Within DFT-HSE06, orthorhombic La4PdAg3 [Pmm2] ((001) in-plane biaxial strain of -0.75%) is found to have a calculated E_gap of 0.00 eV.
triclinic KLiSeO3·2H2O [P1] was studied in DFT-HSE06, where its calculated E_gap equals 6.08 eV.
Ga2AlV3O12 [P-1] was studied in DFT-HSE06, where its calculated E_gap equals 3.39 eV.
Within DFT-PBEsol, K2NiF4-type Ba2ZrO4 (strained +1.5% in shear between [001] and [100]) is found to have a calculated E_gap of 3.03 eV.
Within DFT-HSE06, monoclinic CuMnGaSe3 [Cm] is found to have a calculated E_gap of 1.43 eV.
Within DFT-r2SCAN, trigonal Ru5Pt2Si2Ge2 [P3m1] is found to have a calculated E_gap of 0.00 eV.
Within DFT (LDA), hexagonal NbWS2Te2 [P-6m2] (same cell size and shape as TiWS2Te2) is found to have a calculated E_gap of 0.00 eV.
Within DFT-HSE06, K2NiF4-type barium orthostannate is found to have a calculated E_gap of 4.45 eV.
Within PBEsol+DMFT, trigonal VPt4SSe9 [P3m1] is found to have a calculated E_gap of 0.00 eV.
Within DFT-HSE06, orthorhombic CaCoTa2N4 [Cmcm] is found to have a calculated E_gap of 0.16 eV.
orthorhombic ordered Pd2Ag2Al0.5Ga0.5 [Cmmm] was studied in vdW-DF-cx, where its calculated E_gap equals 0.00 eV.
Within DFT-r2SCAN, tetragonal Ta3Pd2 [I4/mmm] ((001) in-plane biaxial strain of +2%) is found to have a calculated E_gap of 0.00 eV.
a tetragonal Ti2NbCN2(110) slab [I4mm] (10.7 Å thick) was studied in DFT-PBEsol, where its calculated E_gap equals 0.00 eV.
monoclinic LiPaMoO4 [C2/m] was studied in r2SCAN+U, where its calculated E_gap equals 1.25 eV.
Within DFT-r2SCAN, monoclinic LaAg3Au [P21/m] is found to have a calculated E_gap of 0.00 eV.
a tetragonal ordered Mg0.2Cd0.8Se(100) slab [I-4] (9.6 Å thick) was studied in DFT-HSE06, where its calculated E_gap equals 1.66 eV.
tetragonal TiSn2 [I4/mmm] was studied in HISS, where its calculated E_gap equals 0.00 eV.
orthorhombic ZrNAt [Pmmn] was studied in DFT (LDA), where its calculated E_gap equals 0.63 eV.
Within DFT-HSE06, triclinic Sn(PO4)(OH) [P-1] is found to have a calculated E_gap of 5.27 eV.
rhombohedral Rb4MnF6 [R-3c] was studied in DFT-HSE06, where its calculated E_gap equals 4.66 eV.
ternary skutterudite Rh2Ge3Se3 [R-3] was studied in DFT-HSE06, where its calculated E_gap equals 0.97 eV.
Within SCAN0, monoclinic potassium silanide (KSiH3) [P21/m] is found to have a calculated E_gap of 3.58 eV.
Within DFT-HSE06, monoclinic Na2BiInTe4 [P2/m] is found to have a calculated E_gap of 0.55 eV.
Within r2SCAN+rVV10, LiInHfCl6 [P-31c] is found to have a calculated E_gap of 2.71 eV.